DFT results

compound; space group; functional; result
RbPO3; P21/c; r²SCAN; "occupation n_4p per Rb atom 6.0; normalized first moment of the occupied Rb 4p projected density of states about the VBM -7.96 eV; occupation n_3p per P atom 1.2; normalized first moment of the occupied P 3p projected density of states about the VBM -5.14 eV; occupation n_2p per O atom 5.0; normalized first moment of the occupied O 2p projected density of states about the VBM -2.42 eV"
CsNaO8Ru2; #12; r²SCAN; "hull distance 30 meV atom⁻¹; cohesion energy 4.27 eV atom⁻¹; density 3.50 g cm⁻³"